Simulation summary

| Formula | Symmetry | System | Theory | Remark | Result |
|---|---|---|---|---|---|
| Pd3P2S8 | P-3m1 | Cl on S's site, site 2d at 1/3 2/3 0.6 | r2SCAN+rVV10 with HSE06 band edges | further charges may be stable | emission bandwidth at 300 K for hole capture by a center of charge -1 0.43 eV |
| WRe | P2$_{1}$/m, monoclinic | - | r2SCAN | - | total magnetic moment per atom 0.0 μB per atom |